## MnTcI3Br3 (P1)
r²SCAN+U results
density: 4.53 g/cm^3